DFT results

Ruddlesden-Popper Sr3Cr2O7 (space group I4/mmm) | r2SCAN+U+rVV10 | unit-cell volume (24 atoms) 291.1 Å³
A15 Nb₃Sb | PET-OMAD-S (machine-learned potential) | unit-cell volume (8 atoms) 143.8 Å³
Cu₂AuAsSeS₃ (space group Cm) | PBE+D4 | unit-cell volume 323.4 Å³ | number of formula units Z 2 | volume per atom 20.21 Å³
MnScS₂ (space group P4/mmm) | GGA-PBEsol | unit-cell volume 66.38 Å³ | number of formula units Z 1